First-principles data

amorphous Hf36Zr28Y20Sc16 oxide by r2SCAN+rVV10 (remark: a learned potential made the glass; this method failed its lab check; its conductivities tend to be low) → Allen-Feldman thermal conductivity at 300 K 0.895 W/(m K), thermal diffusivity at 300 K 0.358 mm²/s
amorphous Hf72W28 oxide by r2SCAN+rVV10 (remark: a learned potential made the glass; this method failed its lab check; its conductivities tend to be low) → Allen-Feldman thermal conductivity at 300 K 0.671 W/(m K), thermal diffusivity at 300 K 0.294 mm²/s
amorphous Sn66Si27Zn7 oxide by r2SCAN+rVV10 (remark: a learned potential made the glass; this method failed its lab check; its conductivities tend to be low) → Allen-Feldman thermal conductivity at 300 K 0.647 W/(m K), thermal diffusivity at 300 K 0.288 mm²/s
melt-quenched amorphous silicon oxynitride (N/(N+O) = 0.26) by r2SCAN+rVV10 (remark: a learned potential made the glass; the cells have voids; this method failed its lab check; its conductivities tend to be low) → Allen-Feldman thermal conductivity at 300 K 0.948 W/(m K), thermal diffusivity at 300 K 0.543 mm²/s
amorphous Si95Mg5 oxynitride with 16% N by r2SCAN+rVV10 (remark: a learned potential made the glass; the cells have voids; this method failed its lab check; its conductivities tend to be low) → Allen-Feldman thermal conductivity at 300 K 0.957 W/(m K), thermal diffusivity at 300 K 0.545 mm²/s
melt-quenched amorphous Ga0.39Ta0.33Hf0.28O1.97 by r2SCAN+rVV10 (remark: a learned potential made the glass; this method failed its lab check; its conductivities tend to be low) → Allen-Feldman thermal conductivity at 300 K 0.735 W/(m K), thermal diffusivity at 300 K 0.309 mm²/s
melt-quenched amorphous Nb0.34Zr0.3Y0.2Sc0.16O1.99 by r2SCAN+rVV10 (remark: a learned potential made the glass; this method failed its lab check; its conductivities tend to be low) → Allen-Feldman thermal conductivity at 300 K 0.964 W/(m K), thermal diffusivity at 300 K 0.395 mm²/s
melt-quenched amorphous Si0.89Mg0.11O1.89 by r2SCAN+rVV10 (remark: a learned potential made the glass; this method failed its lab check; its conductivities tend to be low) → Allen-Feldman thermal conductivity at 300 K 0.970 W/(m K), thermal diffusivity at 300 K 0.560 mm²/s
melt-quenched amorphous Ti0.44Si0.33Ta0.23O2.12 by r2SCAN+rVV10 (remark: a learned potential made the glass; this method failed its lab check; its conductivities tend to be low) → Allen-Feldman thermal conductivity at 300 K 0.775 W/(m K), thermal diffusivity at 300 K 0.365 mm²/s
melt-quenched amorphous Zr0.56Ba0.44O1.56 by r2SCAN+rVV10 (remark: a learned potential made the glass; this method failed its lab check; its conductivities tend to be low) → Allen-Feldman thermal conductivity at 300 K 0.609 W/(m K), thermal diffusivity at 300 K 0.304 mm²/s
amorphous Hf58Sr42 oxide by r2SCAN+rVV10 (remark: a learned potential made the glass; this method failed its lab check; its conductivities tend to be low) → Allen-Feldman thermal conductivity at 300 K 0.665 W/(m K), thermal diffusivity at 300 K 0.300 mm²/s
melt-quenched amorphous Si-N-C (26 at.% N and 8 at.% C, balance Si, ρ = 2.588 g/cm³) by r2SCAN+rVV10 (remark: a learned potential made the glass; this method failed its lab check; its conductivities tend to be low) → Allen-Feldman thermal conductivity at 300 K 0.894 W/(m K), thermal diffusivity at 300 K 0.473 mm²/s
amorphous Zr80Mg12Sr8 oxynitride with 17% N by r2SCAN+rVV10 (remark: a learned potential made the glass; this method failed its lab check; its conductivities tend to be low) → Allen-Feldman thermal conductivity at 300 K 0.947 W/(m K), thermal diffusivity at 300 K 0.393 mm²/s
melt-quenched amorphous silicon oxynitride (N/(N+O) = 0.11) by r2SCAN+rVV10 (remark: a learned potential made the glass; the cells have voids; this method failed its lab check; its conductivities tend to be low) → Allen-Feldman thermal conductivity at 300 K 0.963 W/(m K), thermal diffusivity at 300 K 0.567 mm²/s
melt-quenched amorphous silicon-nitrogen-hydrogen (40 at.% Si, 35 at.% N and 25 at.% H, ρ = 2.564 g/cm³) by r2SCAN+rVV10 (remark: a learned potential made the glass; this method failed its lab check; its conductivities tend to be low) → Allen-Feldman thermal conductivity at 300 K 0.978 W/(m K), thermal diffusivity at 300 K 0.493 mm²/s
amorphous Si90C10 at 2.368 g/cm³ by r2SCAN+rVV10 (remark: a learned potential made the glass; this method failed its lab check; its conductivities tend to be low) → Allen-Feldman thermal conductivity at 300 K 0.792 W/(m K), thermal diffusivity at 300 K 0.458 mm²/s
melt-quenched amorphous Ta0.52Hf0.48O2.26 by r2SCAN+rVV10 (remark: a learned potential made the glass; this method failed its lab check; its conductivities tend to be low) → Allen-Feldman thermal conductivity at 300 K 0.750 W/(m K), thermal diffusivity at 300 K 0.315 mm²/s
melt-quenched amorphous Ti0.59Al0.18Zr0.18Si0.05O1.91 by r2SCAN+rVV10 (remark: a learned potential made the glass; this method failed its lab check; its conductivities tend to be low) → Allen-Feldman thermal conductivity at 300 K 1.13 W/(m K), thermal diffusivity at 300 K 0.449 mm²/s